According to r²SCAN, B4C3Ta2TiW2 (space group P-6m2) has a magnetization M of 0.00 μ_B/atom.

According to r2SCAN+U, CoLi2O6Rh2 (space group C2/m) has a mean Bader effective charge QB of Li of 0.91 e, a mean Bader effective charge QB of Co of 1.48 e, a mean Bader effective charge QB of Rh of 1.44 e and a mean Bader effective charge QB of O of -1.03 e.

At the r²SCAN level, glassy Si0.66Mg0.34O1.66 (remark: a learned potential made the glass) shows a static dielectric constant ε0 of 5.618.

According to r²SCAN, OPScSr (space group Pmc21) has a ν of the strongest IR band of 342 1/cm, an infrared intensity IIR of the strongest IR-active phonon of 1106 km/mol, a ΣI_IR of 2913 km/mol and a maximum polar-mode LO frequency ωLO of 625 1/cm.

According to r²SCAN, the (100) Cu3Y5 surface (space group P4/mmm) (terminated by 2 Cu (out of Y2Cu2) over Y3Cu and, on the other side, terminated by 2 Y (out of Y2Cu2) over Y3Cu) has a mean surface energy γ of 1.37 J/m^2 and an average isotropic surface stress (positive = tensile) of 0.5 N/m.

At the HSE06 level, SiOS (space group P212121) shows a calculated smallest direct band-gap energy Eg,dir of 5.71 eV.

According to r²SCAN, Cu2MgS2SeSiTe (space group P1) has a formation energy from the elements of -0.65 eV/atom.

According to r²SCAN, BS2Tl (space group R-3m) has a first moment of the normalized thallium partial phonon density of states of 41 1/cm, a first moment of the normalized boron partial phonon density of states of 593 1/cm and a first moment of the normalized sulfur partial phonon density of states of 273 1/cm.

According to r2SCAN+rVV10 with HSE06 band edges, the NbS2–1L Sb2Te3 interface (remark: this method failed a lab check: a barrier's change between two contacts, against spectra) has an n-type Schottky barrier of 0.572 eV and a p-type Schottky barrier of 0.162 eV.

At the r2SCAN+U level, Ag3HgO4V (space group P1) shows an energy above hull (E_hull) of 0.0 meV atom⁻¹, a ρ of 7.67 g/cm^3 and a formation energy with SOC of -1.129 eV/atom.

At the r²SCAN level, the (0001) LaMgZn surface (space group P-62m) (terminated by Mg3Zn2 over La3Zn) shows a work function Φ of 3.61 eV.

According to r²SCAN, P4PdSr3 (space group Immm) has an optical dielectric constant (real part, 633 nm) of 5.7 and a dielectric loss factor ε″ at 633 nm wavelength of 3.8.

At the r²SCAN level, IrO6ScTi (space group P-31c) shows an antiferromagnetic ordering temperature of 236 K, a TMF of 388 K, a ΘCW of 364 K, a magnon energy bandwidth of 149 meV, a maximum spin-wave velocity of 8.7 km s⁻¹ and a lowest magnon propagation speed of 2.2 km s⁻¹.

According to r2SCAN+rVV10 with HSE06 band edges, O on As's site in BaAgAs (space group P63/mmc) has a trap level Et − Ev (1+/0) of 0.28 eV, a trap depth Ec − Et (1+/0) of 0.41 eV, a trap level Et − Ev (0/1−) of 0.45 eV and a trap depth Ec − Et (0/1−) of 0.24 eV.

According to r2SCAN+rVV10, amorphous Hf50Al24La17Sr9 oxynitride with 20% N (remark: a learned potential made the glass) has a mass density of 7.231 g/cm^3, a tensile modulus of 122.396 GPa, a ⟨CN_cation⟩ of 5.824, an average bond length of 2.200 Å and an energy of formation ΔEf of -3.154 eV/atom.

According to HSE06, GeIrTe (space group P21) has a calculated smallest direct band-gap energy Eg,dir of 1.29 eV, a calculated Eg (with SOC) of 0.81 eV and a calculated minimum vertical band gap in the presence of SOC of 1.14 eV.

According to r2SCAN+SOC, C2NbTa2 (space group C2/c) has a mean atomic volume of 12.9 A^3/atom.

According to r2SCAN + SOC, mobile holes (h⁺) in O20Sn3Ti7 (space group Cmmm) has a maximum S²σ/τ at 300 K of 4.7 ×10¹⁰ W/(m K² s), a maximum S²σ/τ at 600 K of 13 ×10¹⁰ W/(m K² s) and a maximum S²σ/τ at 900 K of 22 ×10¹⁰ W/(m K² s).

At the r2SCAN+rVV10 with HSE06 band edges level, Cr on Sc's site in ScSbTe3 (space group Pnma) shows a full width at half maximum of the emission band at 300 K for hole capture at charge -1 of 0.27 eV.

At the r²SCAN level, GeLaPt (space group P-6m2) shows a CIELAB lightness L* of 71, a colour parameter a* of 12, a CIELAB b* (+ yellow, − blue) of 12 and a chroma in the CIE L*a*b* colour space of 17.

According to r2SCAN+rVV10, glassy Te0.5Si0.32S0.18 (remark: a learned potential made the glass) has a mass density of 3.856 g/cm^3, a tensile modulus of 15.5 GPa, an average coordination number of 2.66, an average bond length of 2.439 Å and an energy of formation ΔEf of -0.151 eV/atom.

According to r²SCAN, CaLaRh2N2 (space group P-4m2) has a La quadrupolar coupling constant CQ (absolute value) of 29.8 MHz, a highest zero-field quadrupole resonance frequency of the La nuclei of 6.38 MHz, a Rh-site Vzz of -14.5 ×10²¹ V/m², a η of the EFG at Rh of 0.19, a N-site Vzz of -3.41 ×10²¹ V/m² and a η of the EFG at N of 0.03.

At the r²SCAN level, Fe8HfMg3 (space group R3m) shows a mean Bader effective charge QB of Mg of 1.56 e, a mean Bader effective charge QB of Hf of 1.26 e and a mean Bader effective charge QB of Fe of -0.74 e.

At the r2SCAN+U level, CuFeAsO6 (space group C2/c) shows a bulk modulus of 140 GPa.